First-principles data

r²SCAN run on orthorhombic Sc5MgRu6 in Immm finished: unscreened Drude ħω_p = 5.18 eV, lowest bare plasma energy over all polarisations = 4.53 eV, lowest volume plasmon energy E_p = 11.05 eV, plasmonic figure of merit −ε′/ε″ at 633 nm = 0.66, solar absorptance α_s (opaque) = 34 %, visible light transmittance of a 10 nm film = 52 %
r2SCAN with HSE06 band edges run on monoclinic Ca3Al2As4 in C2/c, oxygen dopant on an arsenic site (O(As)), site 8f at 0.15 0.09 0.94, in the growth that favours it most (remark: further charges may be stable) finished: defect formation energy at the valence band maximum (q = +1) = 0.77 eV, defect formation energy at the valence band maximum (q = 0) = 2.05 eV, defect formation energy at the valence band maximum (q = -1) = 3.19 eV
MACE-MPA-0 (machine-learned potential) run on Ga3BN3As in P3m1 finished: atomic volume = 12.4 Å^3/atom
PBEsol run on monoclinic Pb4Cd3S3Se4 in Cm finished: atomic volume = 24.7 Å^3/atom
r2SCAN+rVV10 with HSE06 band edges run on monoclinic K2TeI6 in P2_1/c, barium dopant on a potassium site (Ba(K)) (remark: further charges may be stable) finished: no. of unpaired e⁻ (charge +1) = 0.00, no. of unpaired e⁻ (charge 0) = 1
r²SCAN run on CuInSiS4 in I-4 finished: n-type DOS effective mass = 0.31 m₀, electron effective density of states (Nc) at 300 K = 4.3e+18 cm⁻³, energy distance from the lowest conduction band to the next = 1.11 eV, effective mass (holes) = 1.9 m₀, density of states effective mass of holes = 4.2 m₀, hole effective density of states (Nv) at 300 K = 2.1e+20 cm⁻³
r²SCAN run on monoclinic KEuP4O12 in P2_1 finished: bulk elastic modulus = 50 GPa
HSE06 run on tetragonal CSe2 in P4_2/mnm, started as P41212 (remark: doubtful: it includes the strain energy of another functional's geometry) finished: energy per atom referenced to the P42/mnm structure = -4.81 meV atom⁻¹